Compound	Symmetry	System	Method	Mean fractional phonon linewidth ⟨Γ/ω⟩ at T = 300 K from r²SCAN [%]	r2SCAN coherence fraction κC/(κP + κC) at 300 K [%]
CsCuGeSe3	P4cc	temperature: 300	Boltzmann equation in r²SCAN	4.8	45